Q: What does r2SCAN give for Ba2Ag3Zn in Fmmm?
A: The Ba 5d contribution to N(EF) in states per eV per Ba atom is 1.03, the Ag 4d contribution to N(EF) in states per eV per Ag atom is 0.033 and the Zn 3d contribution to N(EF) in states per eV per Zn atom is 0.005.